Computed values

## Rb4WRe2O12 (space group #122)
r²SCAN results
cell volume (76 atoms): 1667 Å³

## BaRh2Sn (space group #59)
LDA+SOC results
unit-cell volume: 182.6 Å³
number of atoms in the cell: 8

## FeCo (space group #227)
r²SCAN results
volume of the conventional unit cell: 181.6 Å³
number of formula units Z: 8
volume per atom: 11.35 Å³

## defect chalcopyrite CdGa2Se4
GGA-PBE results
conventional cell volume (Z = 2): 378.2 Å³
volume per atom: 27.01 Å³

## MnI2 (space group #164)
rev-vdW-DF2 results
remark: not the ground state
cell volume: 98.66 Å³
number of formula units Z: 1

## Tl3AsSe3 (space group #160)
GGA-PBEsol results
unit cell volume (hexagonal axes): 581.4 Å³
number of formula units Z: 3

## LuInS3 (space group Cmc21)
MACE-MPA-0+D3(BJ) (machine-learned potential) results
unit cell volume: 491.7 Å³
number of atoms in the cell: 20
volume per atom: 24.58 Å³

## MgPb2SSe2 (space group #164)
TM results
unit cell volume (6 atoms): 150.2 Å³